{"compound": "Y6CuSe5", "space_group": "C2/m", "method": "DFT (r2SCAN)", "interband ε2 (3 eV)": 3.6, "interband ε2 (5 eV)": 6.4}